formula  space group  theory  volume [Å³ per atom]
Nb2W3Mo4  P-3m1  hybrid DFT (HSE06)  16.0